Task: estimate the MS0 result for Mo2NbTiO6 (space group R3) (remark: another spin order may be lower).
Answer: net magnetic moment 3.00 μB per formula unit

Task: estimate the r2SCAN+rVV10 result for BiCa8Li2Na2Sb3O4 (space group Pmmm).
Answer: net magnetic moment 0.00 μB per formula unit

Q: What does DFT (r2SCAN) give for YCo2Ga2 (space group P4/nmm)?
A: The net magnetic moment is 0.00 μB per formula unit.

Q: What does DFT (r2SCAN) give for Y3Co2Zn4 (space group C2/m)?
A: The net magnetic moment is 0.00 μB per formula unit.

Q: What does DFT (LDA) give for NiCoRuTa (space group F-43m) (remark: another spin order may be lower)?
A: The net magnetic moment is 1.86 μB per formula unit.

Task: estimate the DFT (PBE) result for Al4SiTe4 (space group I-4).
Answer: net magnetic moment 0.00 μB per formula unit

Task: estimate the WC result for NbRh2Fe (space group P4/mmm) (remark: other calculations of this phase find no net moment).
Answer: net magnetic moment 3.10 μB per formula unit

Task: estimate the rev-vdW-DF2 result for Mn2InAl (space group P4/mmm) (remark: another spin order may be lower).
Answer: net magnetic moment 4.82 μB per formula unit

Task: estimate the DFT (r2SCAN) result for Ca2RhAl (space group R3m).
Answer: net magnetic moment 0.00 μB per formula unit

Task: estimate the hybrid DFT (HSE06) result for MnAu2Ga (space group Pmmm).
Answer: net magnetic moment 0.00 μB per formula unit

Task: estimate the DFT (r2SCAN) result for Ca3La3Mg2As6 (space group R3).
Answer: net magnetic moment 0.00 μB per formula unit

Task: estimate the TASK result for CoK2F2Br2 (space group C2/m).
Answer: net magnetic moment 3.00 μB per formula unit

Task: estimate the r2SCAN+rVV10 result for GdLiFr2Br6 (space group Fm-3m).
Answer: net magnetic moment 7.0 μB per formula unit